First-principles data

CsRb3Cl8 (Cm), on the lattice of CsRb3Br8 by HSE06 hybrid DFT => calculated band gap 3.5 eV
Ir3PtGa4 (P4/mmm, No. 123) by r2SCAN meta-GGA => calculated band gap 0.0 eV
SrAg2Te2 (C2/c, No. 15) by evGW0@r2SCAN => calculated band gap 2.0 eV
Sr2GeTe4 (P21/m), on the lattice of Ba2GeTe4 by HSE06 hybrid DFT => calculated band gap 1.0 eV
BaPdSiGe2 (I4mm, No. 107), (100) in-plane biaxial strain of +1% by HSE06 hybrid DFT => calculated band gap 0.0 eV
SrPt2SnAs (P2_1/m, No. 11) by WC+SOC => calculated band gap 0.0 eV
Hg3HfSe2Br6 (P2_1/c, No. 14), under +2.25% shear between [100] and [010] by HSE06 hybrid DFT => calculated band gap 3.1 eV
MgRu2O5 (P21/c) by r2SCAN meta-GGA => calculated band gap 0.0 eV
Pd7Ag4Au (P-1, No. 2) by r2SCAN meta-GGA => calculated band gap 0.0 eV
C2H6ClN5 (P212121) by HSE06 hybrid DFT => calculated band gap 5.1 eV
SrClBr (P2_1/m, No. 11) by optB88-vdW => calculated band gap 4.7 eV
LaCu2SiAs (I4mm, No. 107) by HSE06 hybrid DFT => calculated band gap 0.0 eV
VMo2CrO6 (R3, No. 146) by vdW-DF-cx => calculated band gap 0.0 eV
YRu3AlSn (P6_3/mmc, No. 194), (0001) in-plane biaxial strain of +2.4% by r2SCAN meta-GGA => calculated band gap 0.0 eV
VCr3Mo2Ge2 (C2) by HSE06 hybrid DFT => calculated band gap 0.0 eV
Co2Ni (P-3m1, No. 164) by r2SCAN meta-GGA => calculated band gap 0.0 eV